We ran HSE06 hybrid DFT on SrBiO3 (R-3c) and found that its calculated energy gap is 0.0 eV.